| Compound | Space group | Functional | Remark | Result |
|---|---|---|---|---|
| TiNiGe half-Heusler | - | MS0 | - | unit-cell volume 175.9 Å³; number of atoms in the cell 12 |
| LaY4 | R-3m | r2SCAN+D3(BJ)-ATM | - | unit cell volume (hexagonal axes, 15 atoms) 499.7 Å³ |
| HfZr3S8 | C2/c | PBE | - | cell volume V 1008 Å³; number of formula units Z 4; volume per atom 20.99 Å³ |
| MgCoSn | P4/nmm | r2SCAN | - | unit-cell volume (6 atoms) 111.2 Å³ |
| TeSnO4 | Cmmm | PBEsol | - | volume of the conventional unit cell (12 atoms) 160.1 Å³; volume per atom 13.34 Å³ |
| TaVO5 | P21/m | PET-OMAD-S+D3(BJ) (machine-learned potential) | - | volume of the conventional unit cell (14 atoms) 177.2 Å³ |
| MgCdZn2O4 | Imm2 | PBE+D3 | doubtful: the cells may differ in a second way, such as a distortion that only some of them made, so their differences needn't come from the stated change | cell volume 350.2 Å³; number of formula units Z 4; volume per atom 10.94 Å³ |
| LiAgBi2O6 | R32 | PBEsol | - | volume of the conventional unit cell (hexagonal axes, Z = 3) 389.2 Å³ |
| YTlBr4 | Cmmm | PBEsol | - | unit-cell volume (Z = 2) 451.0 Å³; volume per atom 37.59 Å³ |
| rocksalt lanthanum phosphide | Fm-3m | PBE | - | conventional cell volume (Z = 4) 221.9 Å³ |
| Rb3K4AgCl8 | C2/m | r2SCAN+rVV10 | - | unit cell volume (Z = 2) 982.4 Å³; volume per atom 30.70 Å³ |
| HfZr2SiO8 | Amm2 | MACE-MPA-0 (machine-learned potential) | - | conventional cell volume (24 atoms) 268.1 Å³ |